DFT results

* Cr1 Ir2 Ru1 (space group Pmm2): r2SCAN meta-GGA M_tot 0.00 μB per formula unit
* Cl7 Tl1 Yb1 Zn1 (space group P-1): r2SCAN meta-GGA (remark: the magnetic order is undecided) M_tot 1.0 μB per formula unit